VPd6Sn (space group P4/mmm) was studied in r2SCAN meta-GGA, where its V_zz at the V nucleus equals -2.16 ×10²¹ V/m², its EFG asymmetry (V) equals 0.00, its abs(C_Q) for V equals 2.71 MHz, its highest zero-field quadrupole resonance frequency of the V nuclei equals 0.582 MHz, its V_zz at the Sn nucleus equals 1.04 ×10²¹ V/m² and its EFG asymmetry (Sn) equals 0.00.
Ta7W8Zn (space group P-43m) (treated as non-magnetic) was studied in r2SCAN meta-GGA, where its enthalpy of formation equals 0.00 eV per atom.
ordered In0.6Ga0.4As0.2Sb0.8 (space group R3m) (uniaxially strained by -1.5% along [0001]) was studied in PET-OMAD-S (machine-learned potential), where its softest optical mode frequency at q = 0 (negative if unstable) equals 25.86 cm⁻¹.
Within r²SCAN+rVV10, C17H16O3 (space group P21) is found to have a m*_DOS (electrons) of 3.6 mₑ, a N_c at 300 K of 1.7e+20 cm^-3, a gap to the next-higher conduction band of 0.02 eV, an effective mass of a hole (m*_h) of 22 mₑ, a m*_DOS,h of 15 mₑ and a N_v at 300 K of 1.5e+21 cm^-3.
Ce6Pd12In5 (space group P63/mcm) was studied in r2SCAN meta-GGA, where its minimum Pd–Pd interatomic distance equals 2.68 angstrom, its d_NN(Pd–In) equals 2.70 angstrom and its d_NN(Ce–Pd) equals 2.89 angstrom.
Ni3MnCr2(PO4)6 (space group R3) was studied in r²SCAN+U, where its calculated VBM–CBM gap equals 0.07 eV.
Within r2SCAN meta-GGA, Ca2P2S6 (space group P21/c) is found to have a G of 20 GPa and an elastic modulus (E) of 51 GPa.
Within HSE06 with spin–orbit coupling, ordered HgTe0.5Se0.25S0.25 (space group I-42m) is found to have an intrinsic Seebeck coefficient at 300 K of -44 uV/K, an intrinsic Seebeck coefficient at 600 K of -54 uV/K and an intrinsic Seebeck coefficient at 900 K of -51 uV/K.
Within HSE12s, ordered Zn0.5Cd1.5TaPd9 (space group I4mm) is found to have a calculated VBM–CBM gap of 0.00 eV.
The 121Sb Mössbauer spectrum of LaNiRhSbP (space group P4/nmm) was studied in r2SCAN meta-GGA, where its isomeric shift of Sb referred to InSb equals 1.98 mm/s.
Within r2SCAN meta-GGA, a (11-21) slab of CrSi2-type niobium digermanide (outermost layer NbGe2, subsurface NbGe2 and NbGe2) is found to have a work function of 4.32 eV.
ordered Ba0.5Ca0.5CuO2 (space group P4/mmm) was studied in r²SCAN+U, where its maximum local magnetic moment equals 0.54 μB, its saturation magnetisation μ_0M_s equals 0.00 T and its energy gain of the FM state over the most stable alternative spin configuration equals -125 meV per magnetic atom.